DFT results

Compound & Space group & Theory & Result \\
\hline
Ru$_{4}$Zr$_{3}$Sc & Pmmm & r2SCAN meta-GGA & electric field gradient (EFG) V$_{zz}$ at scandium nuclei -0.39 ×10²¹ V/m²; Sc-site field-gradient asymmetry parameter 0.20; Sc quadrupolar coupling constant C$_{Q}$ (absolute value) 2.05 MHz; highest-frequency Sc NQR line 0.438 MHz \\
CeLiNaF$_{6}$ & P-31c & r2SCAN meta-GGA & electric field gradient (EFG) V$_{zz}$ at sodium nuclei 0.23 ×10²¹ V/m²; Na-site field-gradient asymmetry parameter 0.00; Na quadrupolar coupling constant C$_{Q}$ (absolute value) 0.568 MHz; highest-frequency Na NQR line 0.284 MHz; electric field gradient (EFG) V$_{zz}$ at lithium nuclei -0.045 ×10²¹ V/m²; Li-site field-gradient asymmetry parameter 0.00 \\
Na2SrPaS4 & I-4m2 & r2SCAN+rVV10 & electric field gradient (EFG) V$_{zz}$ at strontium nuclei 2.47 ×10²¹ V/m²; Sr-site field-gradient asymmetry parameter 0.00; Sr quadrupolar coupling constant C$_{Q}$ (absolute value) 18.2 MHz; highest-frequency Sr NQR line 3.04 MHz \\
Pt$_{2}$Rh$_{5}$Mo$_{2}$ & C2/m & r2SCAN meta-GGA & electric field gradient (EFG) V$_{zz}$ at molybdenum nuclei 1.08 ×10²¹ V/m²; Mo quadrupolar coupling constant C$_{Q}$ (absolute value) 0.577 MHz; highest-frequency Mo NQR line 0.165 MHz \\
RhK$_{2}$F$_{6}$ & P-3m1 & r2SCAN meta-GGA & electric field gradient (EFG) V$_{zz}$ at potassium nuclei 0.072 ×10²¹ V/m²; K-site field-gradient asymmetry parameter 0.00; K quadrupolar coupling constant C$_{Q}$ (absolute value) 0.105 MHz; highest-frequency K NQR line 0.052 MHz; electric field gradient (EFG) V$_{zz}$ at rhodium nuclei 22.4 ×10²¹ V/m²; Rh-site field-gradient asymmetry parameter 0.00 \\
ZnAu$_{6}$Ni & P4/mmm & r2SCAN meta-GGA & electric field gradient (EFG) V$_{zz}$ at zinc nuclei -0.24 ×10²¹ V/m²; Zn-site field-gradient asymmetry parameter 0.00; Zn quadrupolar coupling constant C$_{Q}$ (absolute value) 0.693 MHz; highest-frequency Zn NQR line 0.208 MHz \\
ScBa$_{2}$GeO$_{6}$ & Fm-3m & r2SCAN meta-GGA & electric field gradient (EFG) V$_{zz}$ at barium nuclei 0.00 ×10²¹ V/m²; electric field gradient (EFG) V$_{zz}$ at scandium nuclei 0.00 ×10²¹ V/m²; electric field gradient (EFG) V$_{zz}$ at germanium nuclei 0.00 ×10²¹ V/m²; electric field gradient (EFG) V$_{zz}$ at oxygen nuclei 4.64 ×10²¹ V/m²; O-site field-gradient asymmetry parameter 0.00; O quadrupolar coupling constant C$_{Q}$ (absolute value) 2.87 MHz \\
TiFeLu$_{2}$O$_{6}$ & P-1 & r2SCAN+U & electric field gradient (EFG) V$_{zz}$ at lutetium nuclei 32.4 ×10²¹ V/m²; Lu-site field-gradient asymmetry parameter 0.13; Lu quadrupolar coupling constant C$_{Q}$ (absolute value) 2735 MHz; highest-frequency Lu NQR line 585 MHz; electric field gradient (EFG) V$_{zz}$ at iron nuclei 15.6 ×10²¹ V/m²; Fe-site field-gradient asymmetry parameter 0.20 \\
BiFe2SnO6 & P1 & r2SCAN+U & electric field gradient (EFG) V$_{zz}$ at bismuth nuclei 7.48 ×10²¹ V/m²; Bi-site field-gradient asymmetry parameter 0.81; Bi quadrupolar coupling constant C$_{Q}$ (absolute value) 76.3 MHz; highest-frequency Bi NQR line 12.0 MHz; electric field gradient (EFG) V$_{zz}$ at tin nuclei 3.45 ×10²¹ V/m²; Sn-site field-gradient asymmetry parameter 0.15 \\
Ca$_{4}$GeI$_{4}$ & C2/m & r2SCAN+rVV10 & electric field gradient (EFG) V$_{zz}$ at germanium nuclei 1.72 ×10²¹ V/m²; Ge-site field-gradient asymmetry parameter 0.72; Ge quadrupolar coupling constant C$_{Q}$ (absolute value) 8.17 MHz; highest-frequency Ge NQR line 1.30 MHz \\
AuSr$_{2}$N & Cmcm & r2SCAN meta-GGA & electric field gradient (EFG) V$_{zz}$ at nitrogen nuclei -0.67 ×10²¹ V/m²; N quadrupolar coupling constant C$_{Q}$ (absolute value) 0.333 MHz; highest-frequency N NQR line 0.267 MHz \\
In$_{7}$AuCa$_{2}$ & P-4m2 & r2SCAN meta-GGA & electric field gradient (EFG) V$_{zz}$ at calcium nuclei 0.90 ×10²¹ V/m²; Ca-site field-gradient asymmetry parameter 0.57; Ca quadrupolar coupling constant C$_{Q}$ (absolute value) 0.887 MHz; highest-frequency Ca NQR line 0.184 MHz \\
SnLa$_{6}$Sb & P4/mmm & r2SCAN meta-GGA & electric field gradient (EFG) V$_{zz}$ at tin nuclei 0.32 ×10²¹ V/m²; Sn-site field-gradient asymmetry parameter 0.00; electric field gradient (EFG) V$_{zz}$ at antimony nuclei -0.74 ×10²¹ V/m²; Sb-site field-gradient asymmetry parameter 0.00; Sb quadrupolar coupling constant C$_{Q}$ (absolute value) 9.73 MHz; highest-frequency Sb NQR line 2.92 MHz \\
LiTlMg2Cl6 & C2/c & r2SCAN+rVV10 & electric field gradient (EFG) V$_{zz}$ at magnesium nuclei 0.82 ×10²¹ V/m²; Mg-site field-gradient asymmetry parameter 0.77; Mg quadrupolar coupling constant C$_{Q}$ (absolute value) 3.96 MHz; highest-frequency Mg NQR line 1.09 MHz \\
Sc5Zn4Al & P4/mmm & r2SCAN meta-GGA & electric field gradient (EFG) V$_{zz}$ at aluminum nuclei -0.85 ×10²¹ V/m²; Al-site field-gradient asymmetry parameter 0.00; Al quadrupolar coupling constant C$_{Q}$ (absolute value) 3.02 MHz; highest-frequency Al NQR line 0.907 MHz \\
Zr$_{3}$P & Pnma & r2SCAN meta-GGA & electric field gradient (EFG) V$_{zz}$ at phosphorus nuclei 1.76 ×10²¹ V/m²; P-site field-gradient asymmetry parameter 0.53 \\
Sn$_{2}$Ba$_{5}$ & C2/c & r2SCAN meta-GGA & electric field gradient (EFG) V$_{zz}$ at tin nuclei 5.79 ×10²¹ V/m²; Sn-site field-gradient asymmetry parameter 0.37 \\
LiBr$_{3}$ & R-3m & r2SCAN+rVV10 & electric field gradient (EFG) V$_{zz}$ at lithium nuclei -0.013 ×10²¹ V/m²; Li-site field-gradient asymmetry parameter 0.00; Li quadrupolar coupling constant C$_{Q}$ (absolute value) 0.012 MHz; highest-frequency Li NQR line 0.006 MHz \\
MgSc$_{2}$Y & Immm & r2SCAN meta-GGA & electric field gradient (EFG) V$_{zz}$ at magnesium nuclei -0.28 ×10²¹ V/m²; Mg-site field-gradient asymmetry parameter 0.42; Mg quadrupolar coupling constant C$_{Q}$ (absolute value) 1.35 MHz; highest-frequency Mg NQR line 0.391 MHz \\
PtZr$_{6}$Ge$_{2}$ & P-62m & r2SCAN meta-GGA & electric field gradient (EFG) V$_{zz}$ at germanium nuclei 4.86 ×10²¹ V/m²; Ge-site field-gradient asymmetry parameter 0.00; Ge quadrupolar coupling constant C$_{Q}$ (absolute value) 23.0 MHz; highest-frequency Ge NQR line 3.84 MHz \\
RhBa$_{3}$O$_{5}$ & P4/mbm & r2SCAN meta-GGA & electric field gradient (EFG) V$_{zz}$ at rhodium nuclei 12.3 ×10²¹ V/m²; Rh-site field-gradient asymmetry parameter 0.11 \\
TaAsO$_{4}$ & Pnna & r2SCAN meta-GGA & electric field gradient (EFG) V$_{zz}$ at tantalum nuclei 44.3 ×10²¹ V/m²; Ta-site field-gradient asymmetry parameter 0.29; Ta quadrupolar coupling constant C$_{Q}$ (absolute value) 3398 MHz; highest-frequency Ta NQR line 722 MHz; electric field gradient (EFG) V$_{zz}$ at arsenic nuclei -26.9 ×10²¹ V/m²; As-site field-gradient asymmetry parameter 0.78 \\
Pt$_{4}$RhLa & Cmmm & r2SCAN meta-GGA & electric field gradient (EFG) V$_{zz}$ at lanthanum nuclei 13.8 ×10²¹ V/m²; La-site field-gradient asymmetry parameter 0.12; La quadrupolar coupling constant C$_{Q}$ (absolute value) 68.9 MHz; highest-frequency La NQR line 14.7 MHz \\
PtGeSe$_{4}$ & C2/m & r2SCAN+rVV10 & electric field gradient (EFG) V$_{zz}$ at germanium nuclei -2.87 ×10²¹ V/m²; Ge-site field-gradient asymmetry parameter 0.48; Ge quadrupolar coupling constant C$_{Q}$ (absolute value) 13.6 MHz; highest-frequency Ge NQR line 2.22 MHz \\
Ni$_{16}$Mn$_{6}$Si$_{7}$ G-phase & - & r2SCAN meta-GGA & electric field gradient (EFG) V$_{zz}$ at manganese nuclei 3.23 ×10²¹ V/m²; Mn-site field-gradient asymmetry parameter 0.00; Mn quadrupolar coupling constant C$_{Q}$ (absolute value) 25.8 MHz; highest-frequency Mn NQR line 7.74 MHz \\
Hf$_{3}$Si & Pm-3n & r2SCAN meta-GGA & electric field gradient (EFG) V$_{zz}$ at hafnium nuclei 24.1 ×10²¹ V/m²; Hf-site field-gradient asymmetry parameter 0.00; Hf quadrupolar coupling constant C$_{Q}$ (absolute value) 1965 MHz; highest-frequency Hf NQR line 421 MHz; electric field gradient (EFG) V$_{zz}$ at silicon nuclei 0.00 ×10²¹ V/m² \\
HgLiCl$_{3}$ & Cmc2$_{1}$ & r2SCAN+rVV10 & electric field gradient (EFG) V$_{zz}$ at lithium nuclei 0.092 ×10²¹ V/m²; Li quadrupolar coupling constant C$_{Q}$ (absolute value) 0.089 MHz; highest-frequency Li NQR line 0.045 MHz \\
LiO$_{8}$ & P2/m & r2SCAN+rVV10 & electric field gradient (EFG) V$_{zz}$ at lithium nuclei -0.12 ×10²¹ V/m²; Li-site field-gradient asymmetry parameter 0.57; Li quadrupolar coupling constant C$_{Q}$ (absolute value) 0.114 MHz; highest-frequency Li NQR line 0.060 MHz \\
SnPbMg$_{2}$K$_{4}$ & Amm2 & r2SCAN meta-GGA & electric field gradient (EFG) V$_{zz}$ at magnesium nuclei -3.84 ×10²¹ V/m²; Mg-site field-gradient asymmetry parameter 0.07; Mg quadrupolar coupling constant C$_{Q}$ (absolute value) 18.5 MHz; highest-frequency Mg NQR line 5.54 MHz; electric field gradient (EFG) V$_{zz}$ at lead nuclei 8.50 ×10²¹ V/m²; Pb-site field-gradient asymmetry parameter 0.21 \\
K2TcBr2F4 & C2/m & r2SCAN meta-GGA & electric field gradient (EFG) V$_{zz}$ at fluorine nuclei 11.2 ×10²¹ V/m²; F-site field-gradient asymmetry parameter 0.14 \\
CuPd$_{8}$Fe$_{2}$ & C2/m & r2SCAN meta-GGA & electric field gradient (EFG) V$_{zz}$ at iron nuclei -1.71 ×10²¹ V/m²; Fe-site field-gradient asymmetry parameter 0.18; electric field gradient (EFG) V$_{zz}$ at copper nuclei 0.35 ×10²¹ V/m²; Cu-site field-gradient asymmetry parameter 0.98; Cu quadrupolar coupling constant C$_{Q}$ (absolute value) 1.84 MHz; highest-frequency Cu NQR line 1.06 MHz \\
LaNiAs2 & P4/nmm & r2SCAN meta-GGA & electric field gradient (EFG) V$_{zz}$ at lanthanum nuclei -4.91 ×10²¹ V/m²; La-site field-gradient asymmetry parameter 0.00; La quadrupolar coupling constant C$_{Q}$ (absolute value) 24.4 MHz; highest-frequency La NQR line 5.24 MHz; electric field gradient (EFG) V$_{zz}$ at nickel nuclei 2.01 ×10²¹ V/m²; Ni-site field-gradient asymmetry parameter 0.00 \\